First-principles data

compound & space group & method & Néel temperature T$_{N}$ adopted in atomistic spin dynamics (ASD) [K] & f$_{max}$ of the magnon dispersion at 300 K [THz] & linewidth of the highest spin-wave mode at T = 300 K [THz] \\
\hline
BaYFe2O5 & #51 & UppASD on a fit to orders in HSE06 & 553 & 15.2 & 1.4 \\